{"formula": "NaCuI6", "sg": "P-1", "xc": "PBEsol+DMFT", "calculated band-gap energy [eV]": 0.50}
{"formula": "sodium chloride", "case": "structure from r2SCAN relaxation", "xc": "DD-RSH-CAM", "calculated band-gap energy [eV]": 9.03, "experiment": "band gap 8.6 eV (NaCl structure)"}
{"formula": "NiVO(PO4)2", "sg": "Pnma", "xc": "r2SCAN+U", "electron mass parallel to the b-axis [m_e]": 16}
{"formula": "KInP2S7", "sg": "C2", "xc": "r²SCAN", "position of the strongest Raman peak [cm^-1]": 397, "area % of the strongest Raman peak": 18, "Raman scattering efficiency of the most intense mode [×10⁻⁹ per cm per sr]": 440, "Raman scattering efficiency integrated over the whole spectrum [×10⁻⁹ per cm per sr]": 2500, "⟨ε_∞⟩": 4.51}
{"formula": "Y3Au4Zn2", "sg": "Amm2", "xc": "r²SCAN", "bare Drude plasma energy [eV]": 4.30, "minimum unscreened plasma energy over polarizations [eV]": 3.79, "lowest plasmon frequency [eV]": 11.99, "opaque-surface solar absorptance α_sol [%]": 38, "visible light transmission (VLT) through a 10 nm film [%]": 24, "spectral extent of optical hyperbolicity [eV]": 0.00}
{"formula": "Mg3Nb6O11", "sg": "P-3m1", "case": "electrons", "xc": "r2SCAN + spin-orbit coupling", "remark": "The undoped crystal's own electrons and holes change the coefficient by 10 μV/K or more up to 10¹⁹ per cm³ at 600 K and up to 10²⁰ at 900 K, and the second set's often at heavier doping and lower temperature too. Those values hang on the gap, and on giving electrons and holes the same relaxation time. r2SCAN usually makes a gap too narrow. HSE06 gives these bands a gap of 1.20 eV", "thermoelectric power (TEP) at room temperature with doping of 1e+18 per cubic centimetre [uV/K]": -622, "thermoelectric power (TEP) at room temperature with doping of 1e+19 per cubic centimetre [uV/K]": -425, "thermoelectric power (TEP) at room temperature with doping of 1e+20 per cubic centimetre [uV/K]": -234, "thermoelectric power (TEP) at room temperature with doping of 1e+21 per cubic centimetre [uV/K]": -76}
{"formula": "LiTl2FeF6", "sg": "Fm-3m", "case": "neutral fluorine-site vacancy (VF), 40-atom simulation cell", "xc": "r2SCAN+rVV10", "net magnetic moment of the simulation cell (spin only) [μ_B]": 19}
{"formula": "Hf3NiBe2Al3", "sg": "P-62m", "xc": "r²SCAN", "L* value": 80, "color coordinate a*": 1, "CIELAB yellow-blue coordinate b*": 1, "CIELAB chroma": 1}
{"formula": "Ca4Al6O12S", "sg": "I-43m", "case": "electrons", "xc": "HSE06 + spin-orbit coupling", "thermoelectric power (TEP) at 900 K with doping of 1e+18 per cubic centimetre [uV/K]": -531, "thermoelectric power (TEP) at 900 K with doping of 1e+19 per cubic centimetre [uV/K]": -335, "thermoelectric power (TEP) at 900 K with doping of 1e+20 per cubic centimetre [uV/K]": -153}
{"formula": "Mg2NbN3", "sg": "C2/c", "xc": "r²SCAN", "E_hull [meV/atom]": 0.0, "crystal binding energy relative to isolated atoms [eV per atom]": 5.28, "density ρ [g cm⁻³]": 4.14}
{"formula": "Mg3ZrRh4", "sg": "P4/mmm", "xc": "r²SCAN", "average interband ε₂ between 800 and 2500 nm": 31}
{"formula": "Sr7Ca3", "sg": "C2/m", "xc": "r²SCAN", "bulk modulus B [GPa]": 14}
{"formula": "Ba5In2As", "sg": "I4/mcm", "xc": "r²SCAN", "DOS(E_F) [per eV per atom]": 0.59}
{"formula": "Bi4Te3Se3", "sg": "R3m", "xc": "r2SCAN's bands fitted to HSE06's (with spin-orbit coupling)", "E_g used (HSE06+SOC) [eV]": 0.11}
{"formula": "MgAg5Al2", "sg": "I4/mmm", "xc": "r²SCAN", "magnitude of e²qQ/h at the Al site [MHz]": 2.52, "Al NQR frequency ν_NQR (highest line) [MHz]": 0.684}
{"formula": "KZn4SbO7", "sg": "P63mc", "case": "temp. 600 K", "xc": "r²SCAN", "third-order force as a percentage of the second-order force for classical thermal displacements": 25, "four-phonon share of heat-carrying phonon scattering in per cent": 26, "percentage of lattice thermal conductivity from wave-like tunnelling": 24}